r2SCAN+rVV10 gives monoclinic Y5SrTe6 [C2/m] a hyperbolic spectral bandwidth Δ(ħω) of 0.00 eV and a mean imaginary dielectric constant ε₂ due to interband transitions at wavelengths of 800 to 2500 nm of 9.3.
r2SCAN predicts that 9M-IrBaO3 has a maximum local spin magnetic moment μ_spin within a sphere of 0.28 μB.
LDA predicts that Ir substituting for Nb (site 1 of 3) in NbSe2 [P-6m2] (1 in 12) (remark: doubtful: it includes the strain energy of another functional's geometry) has an energy of substitution of 1.58 eV.
r2SCAN+rVV10 shifted to the HSE06 gap gives C4HN7O3 [P21/c] a principal refractive index at 589 nm (axis nearly normal to the ab plane) of 1.70, a nb(589 nm) of 1.91 and an index of refraction at 589 nm along a principal axis tilted 3° from a of 2.26.
r2SCAN predicts that orthorhombic Ni4Zr3Si4 [Immm] has an E_form of -0.91 eV/atom.
r2SCAN gives tetragonal GaZnZr2 [P4/mmm] a mean atomic volume of 18.5 Å3/atom.
r2SCAN gives monoclinic CuLiF4 [P21/c] an electron DOS mass mde of 15 m_0, a conduction-band effective DOS at 300 K of 1.4e+21 per cm³, a splitting between the lowest and second-lowest conduction bands of 0.00 eV, a mh of 5.0 m_0, a hole density-of-states effective mass of 5.7 m_0 and a hole effective density of states (Nv) at 300 K of 3.4e+20 per cm³.
r2SCAN predicts that orthorhombic BiIn6Ca [Cmmm] has a Bi 6p PDOS per atom integrated over occupied states of 3.2 and a DOS-weighted average of E − EF over occupied Bi 6p states of -2.94 eV.
r2SCAN gives tetragonal AlGa6Y [P4/mmm] a CIELAB lightness of 93, a CIELAB a* of 0.00, a b* value of 0.00 and a CIELAB chroma C* of 1.
r2SCAN gives trigonal Mo3W2Nb4(11-22) [P-3m1] a surface formation energy of 3.27 J/m^2.
r2SCAN predicts that Ba2LuPO6 [Fm-3m] has a lowest zone-center optical phonon frequency (negative if imaginary) of 140.3 1/cm, a mean clamped-ion dielectric constant of 4.162, a n_avg (long-wavelength limit, mean over directions) of 2.040 and a linear birefringence (e-ray index minus o-ray index) of 0.000.
r2SCAN+D4 gives W2O3I4 [C2/m] a mean atomic volume of 26.0 Å3/atom.
As measured, unstrained AlAs (cubic, F-43m) has an electron mobility of 180 cm²/(V s) (300 K). As measured, unstrained AlAs (zincblende, F-43m) has a hole mobility of 105 cm²/(V s). PBEsol on HSE06 bands + SOC gives zinc-blende AlAs [F-43m] (+2.4% shear strain between [001] and [110]) a one-third of the trace of the electron mobility tensor at 300 K of 456.7 cm² V⁻¹ s⁻¹ and a direction-averaged hole drift mobility at 300 K of 321.3 cm² V⁻¹ s⁻¹.
r2SCAN predicts that tetragonal GaSbO4 [I41md] has a conduction-band Fröhlich electron–phonon coupling constant of 1.10, an Eb (electron polaron) of 85 meV, a conduction-band polaron mass of 0.31 m_0, a Fröhlich α (holes) of 2.67, a binding energy E_pol of a hole polaron of 211 meV and a polaron mass for holes of 2.6 m_0.
r2SCAN predicts that hexagonal Ni9SrP5 [P63/mmc] has a calculated bandgap energy of 0.00 eV.
r2SCAN gives monoclinic AgPt4Ba8 [Cm] a N(EF) including spin-orbit coupling of 0.40 per eV per atom.